[DFT (r2SCAN)] IrTaSi (#11), Mössbauer signal from 193Ir nuclei: mean IS (vs. metallic Ir) = 0.05 mm/s
[DFT (r2SCAN)] Ir4MgCa2Ge3 (#115), Mössbauer signal from 193Ir nuclei: mean IS (vs. metallic Ir) = 0.33 mm/s
[DFT (r2SCAN)] SnIr5Mg2B2 (#127), Mössbauer signal from 193Ir nuclei: mean IS (vs. metallic Ir) = -0.67 mm/s
[DFT (r2SCAN)] GaZn2Ir5B2 (#127), Mössbauer signal from 193Ir nuclei: mean IS (vs. metallic Ir) = -0.81 mm/s
[DFT (r2SCAN)] Ir2DySi2 (#129), Mössbauer signal from 193Ir nuclei: mean IS (vs. metallic Ir) = 0.74 mm/s